Within r2SCAN, SrGa3(BO3)4 (No. 155) is found to have a vibrational free energy (50 K) of 94 meV/atom, a vibrational free energy (100 K) of 93 meV/atom, a vibrational free energy (200 K) of 86 meV/atom, a vibrational free energy (298 K) of 73 meV/atom, a vibrational free energy (600 K) of 2 meV/atom and a vibrational free energy (1000 K) of -143 meV/atom.